Simulation summary

compound, space group, theory, ΔHf [eV per atom]
trigonal Y3TiSn2N2, P3m1, PET-OMat-S (machine-learned potential), -1.14
Ir8Li3HgGe4, I4/mmm, PBEsol, -0.11